- LaAlSe$_{2}$ [Cm, no. 8]: HSE06 unit-cell volume 395.7 Å³, number of atoms in the cell 16, volume per atom 24.73 Å³
- Cu4Pd12S7 [I-43m]: r²SCAN cell volume V (46 atoms) 713.5 Å³
- Al$_{3}$NbO$_{4}$(PO$_{4}$)$_{2}$ [P2/c, no. 13]: r²SCAN conventional cell volume (Z = 2) 498.6 Å³
- MgAgAl$_{4}$ [C2/m, no. 12]: PBEsol unit-cell volume 204.9 Å³, number of formula units Z 2
- PaON [P4/nmm]: r2SCAN+rVV10 unit cell volume 78.54 Å³, number of atoms in the cell 6, volume per atom 13.09 Å³
- AgRuTaO$_{5}$ [Pc, no. 7]: r²SCAN unit-cell volume (80 atoms) 952.0 Å³
- CuZnTe2 [Pmc21]: PBE volume of the unit cell (8 atoms) 218.6 Å³, volume per atom 27.32 Å³
- Li$_{6}$TeO$_{6}$ (lithium orthotellurate) [R$\bar{3}$, no. 148]: r²SCAN unit-cell volume (hexagonal axes, 39 atoms) 375.2 Å³